Computed values

Pb2Rh in I4/mcm, no. 140
functional: the Boltzmann equation for a metal (r2SCAN, scaled by Ziman's formula, with PBEsol's spin-orbit correction)
phonon-limited resistivity at 77 K by Ziman's formula in r2SCAN, with any correction for spin-orbit coupling: 12.90 μΩ cm